Task: estimate the DFT-r2SCAN result for Li2TiTeO6 (space group R3).
Answer: unit cell volume (hexagonal axes, Z = 3) 319.1 Å³

Q: What does DFT-PBE give for C15 LuFe2 (space group Fd-3m)?
A: The cell volume V is 364.1 Å³, the number of formula units Z is 8 and the volume per atom is 15.17 Å³.

Task: estimate the optB86b-vdW result for Hf2ZnN (space group R-3m).
Answer: volume of the conventional unit cell (hexagonal axes) 183.8 Å³ and number of atoms in the cell 12

Task: estimate the DFT-r2SCAN result for nickel silicide (Ni3Si4) (space group R-3m).
Answer: unit-cell volume (hexagonal axes, 21 atoms) 268.1 Å³